Q: What does r2SCAN+rVV10 give for Se0.62As0.17Ge0.11Si0.1 glass (remark: a learned potential made the glass; this method failed its lab check; its conductivities tend to be low)?
A: The Allen-Feldman thermal conductivity at 300 K is 0.139 W/m-K and the heat diffusivity at 300 K is 0.111 mm²/s.

Q: What does r2SCAN+rVV10 give for amorphous Ge32Sb15Te53 (remark: a learned potential made the glass; this method failed its lab check; its conductivities tend to be low)?
A: The Allen-Feldman thermal conductivity at 300 K is 0.167 W/m-K and the heat diffusivity at 300 K is 0.133 mm²/s.

Q: What does r2SCAN+rVV10 give for amorphous Si74H26 at 1.986 g/cm³ (remark: a learned potential made the glass; this method failed its lab check; its conductivities tend to be low)?
A: The Allen-Feldman thermal conductivity at 300 K is 0.541 W/m-K and the heat diffusivity at 300 K is 0.332 mm²/s.

Task: estimate the r2SCAN+rVV10 result for Te0.47Ge0.21As0.18Se0.14 glass (remark: a learned potential made the glass; this method failed its lab check; its conductivities tend to be low).
Answer: Allen-Feldman thermal conductivity at 300 K 0.130 W/m-K and heat diffusivity at 300 K 0.106 mm²/s

Task: estimate the r2SCAN+rVV10 result for amorphous C64H26B10 at 2.076 g/cm³ (remark: a learned potential made the glass; this method failed its lab check; its conductivities tend to be low).
Answer: Allen-Feldman thermal conductivity at 300 K 1.43 W/m-K and heat diffusivity at 300 K 0.754 mm²/s

Task: estimate the r2SCAN+rVV10 result for hafnium lanthanum oxynitride glass (Hf0.93La0.07O1.087N0.585) (remark: a learned potential made the glass; this method failed its lab check; its conductivities tend to be low).
Answer: Allen-Feldman thermal conductivity at 300 K 0.814 W/m-K and heat diffusivity at 300 K 0.333 mm²/s

Q: What does r2SCAN+rVV10 give for Se0.55Ge0.25As0.14Te0.06 glass (remark: a learned potential made the glass; this method failed its lab check; its conductivities tend to be low)?
A: The Allen-Feldman thermal conductivity at 300 K is 0.151 W/m-K and the heat diffusivity at 300 K is 0.115 mm²/s.

Task: estimate the r2SCAN+rVV10 result for Ti0.52Ga0.48Ox glass (remark: a learned potential made the glass; this method failed its lab check; its conductivities tend to be low).
Answer: Allen-Feldman thermal conductivity at 300 K 1.03 W/m-K and heat diffusivity at 300 K 0.396 mm²/s

Q: What does r2SCAN+rVV10 give for CH glass (atomic ratio C:H = 57:43, density 1.752 g/cm³) (remark: a learned potential made the glass; this method failed its lab check; its conductivities tend to be low)?
A: The Allen-Feldman thermal conductivity at 300 K is 0.925 W/m-K and the heat diffusivity at 300 K is 0.510 mm²/s.

Task: estimate the r2SCAN+rVV10 result for silicon-boron-carbon-nitrogen glass (48 at.% Si, 17 at.% B, 24 at.% C and 11 at.% N, density 2.721 g/cm³) (remark: a learned potential made the glass; this method failed its lab check; its conductivities tend to be low).
Answer: Allen-Feldman thermal conductivity at 300 K 1.06 W/m-K and heat diffusivity at 300 K 0.501 mm²/s

Task: estimate the r2SCAN+rVV10 result for Si0.58Al0.24Sr0.11B0.07Ox glass (remark: a learned potential made the glass; this method failed its lab check; its conductivities tend to be low).
Answer: Allen-Feldman thermal conductivity at 300 K 0.824 W/m-K and heat diffusivity at 300 K 0.456 mm²/s

Task: estimate the r2SCAN+rVV10 result for Se0.55Te0.23Ge0.22 glass (remark: a learned potential made the glass; this method failed its lab check; its conductivities tend to be low).
Answer: Allen-Feldman thermal conductivity at 300 K 0.130 W/m-K and heat diffusivity at 300 K 0.106 mm²/s